Computed values

Within PET-OMat-S (machine-learned potential), As1 Sb3 Te3 (R-3m) (remark: doubtful: it includes the strain energy of another functional's geometry) is found to have a ΔH_f of -0.06 eV atom⁻¹. As1 Cs5 I3 K1 (Pmc2_1) (no spin) was studied in r2SCAN, where its ΔH_f equals -1.19 eV atom⁻¹.